Simulation summary

YZrTe3 (P21/m) by r²SCAN+rVV10 => average Bader charge of Y 1.82 e, average Bader charge of Zr 1.57 e, average Bader charge of Te -1.13 e